First-principles data

| compound | space group | system | theory | remark | result |
|---|---|---|---|---|---|
| Hf2Rh2Au | P4/mbm | - | r2SCAN meta-GGA | - | electrons per atom (filled shells, Hf 5d) 2.9; band centre from the Fermi level (filled shells, Hf 5d) -2.95 eV; electrons per atom (filled shells, Rh 4d) 8.3; band centre from the Fermi level (filled shells, Rh 4d) -3.03 eV; electrons per atom (filled shells, Au 5d) 9.6; band centre from the Fermi level (filled shells, Au 5d) -4.77 eV |
| InAl₂Ga₂Sb₅ | Imm2 | - | DFT (PBEsol) | - | volume 30 Å³/atom |
| Sn₂GeSSe₅ | P3m1 | - | rVV10 | - | elastic constant C44 7.51 GPa; Poisson's ratio (Hill average) 0.328 |
| hexagonal-diamond Ge | - | - | DFT-LDA | - | lowest optical phonon at the zone centre (negative if imaginary) 47.57 cm⁻¹ |
| Zr₂Pt₂GaSb | I-42d | germanium-for-antimony substitution (Ge_Sb), in the growth regime where the defect forms most readily | r2SCAN with HSE06 band edges | - | formation energy with Fermi level at valence band top (charge 0) 0.67 eV; formation energy with Fermi level at valence band top (charge -1) 0.71 eV |
| Cu₂ZnSiSeS₃ | Cm | (110)-oriented surface, outermost layer a half layer of Zn, subsurface S, from the bulk band edges | r2SCAN meta-GGA | - | surface electron affinity 3.8 eV |
| BaPd₂F₆ | I4/mmm | - | r2SCAN meta-GGA | - | nearest neighbours (Pd–F) 2.05 Å; nearest neighbours (Ba–F) 2.69 Å |
| Rb2NaHgF6 | Fm-3m | - | optPBE-vdW | - | volume 18 Å³/atom |
| RbK2BiCl6 | R3 | - | HSE06 hybrid DFT | - | computed band gap 5.2 eV |
| YMgPd₄Zn₂ | R-3m | - | r2SCAN meta-GGA | - | field gradient Vzz (Y) -4.11 ×10²¹ V/m²; field gradient's asymmetry (Y) 0.00; field gradient Vzz (Mg) -0.67 ×10²¹ V/m²; field gradient's asymmetry (Mg) 0.00; quadrupole coupling size (Mg) 3.22 MHz; highest NQR line (Mg) 0.965 MHz |
| ZrNbRu₂ | P4/mmm | - | r2SCAN meta-GGA | - | net moment 0.1 μB/atom |
| Na₂HfF₆ | Immm | - | r2SCAN meta-GGA | without LO-TO splitting | top optical phonon 534 cm-1 |
| BaSrAgBi | F-43m | at 6 GPa | r2SCAN meta-GGA | - | lowest optical phonon at the zone centre (negative if imaginary) 68.26 cm⁻¹ |
| Sr2Rh3ZnGa4 | P-4m2 | - | r2SCAN meta-GGA | - | plasma frequency 4.51 eV; rms Fermi velocity 5.50 ×10⁵ m/s; resistivity times mean free path 13.7 ×10⁻¹⁶ Ω m²; lowest plasma frequency 3.39 eV; highest plasma frequency 4.98 eV; resistivity times mean free path along best axis 11.0 ×10⁻¹⁶ Ω m² |
| MoZn₃ | Pm-3m | - | DFT (PBEsol) | - | density 8.81 g/cm³; states at Fermi level 0.24 per eV per atom |
| SrAl₂ZrO₆ | R32 | - | DFT (PBEsol) | - | mean electron mass 1.75 m_e |